Calculated properties

Compound; Symmetry; Functional; Energy of formation [eV per atom]
MnSb2O6Se; C2/c; r2SCAN+U; -1.33
Sr4SbAsBr2; I-4m2; DFT (LDA); -1.79